r2SCAN with HSE06 band edges gives a missing Sb atom (v_Sb) in La3 O3 Sb1 (C2/m) a double donor level (2+/+) above E_v of 0.43 eV and a double donor level (2+/+) below E_c of 0.87 eV.